cubic cobalt aluminide in Pm-3m, lattice parameters set to IrAl values
functional: DFT (PBEsol)
magnetic moment: 0.0 μB/atom

orthorhombic Cu2S4TiZn in Pmn2_1
functional: DFT (r2SCAN)
magnetic moment: 0.0 μB/atom

rhombohedral Hf2VW3 in R-3m
functional: DFT (PBE)
magnetic moment: 0.0 μB/atom

hexagonal Pb3PoZr5 in P6_3/mcm
functional: DFT (PBEsol)
magnetic moment: 0.0 μB/atom

YTiSi in P4/nmm
functional: PBEsol+U
magnetic moment: 0.0 μB/atom

double perovskite Ba2CoMoO6
functional: DFT (r2SCAN)
magnetic moment: 0.0 μB/atom

hexagonal Ga3Ni2Y in P6/mmm
functional: DFT (r2SCAN)
magnetic moment: 0.0 μB/atom

triclinic AgCaF5 in P-1
functional: DFT (r2SCAN)
magnetic moment: 0.0 μB/atom